First-principles data

Cs<sub>5</sub>H<sub>3</sub>I<sub>2</sub> [No. 12]; r2SCAN+rVV10; field gradient Vzz (I): 1.56 ×10²¹ V/m²; field gradient's asymmetry (I): 0.11; quadrupole coupling size (I): 26.0 MHz; highest NQR line (I): 7.77 MHz
yttrium tin antimonide (Y<sub>4</sub>SnSb<sub>3</sub>) [No. 221]; r2SCAN+rVV10; field gradient Vzz (Sn): 0.00 ×10²¹ V/m²; field gradient Vzz (Sb): -1.77 ×10²¹ V/m²; field gradient's asymmetry (Sb): 0.00; quadrupole coupling size (Sb): 23.2 MHz; highest NQR line (Sb): 6.97 MHz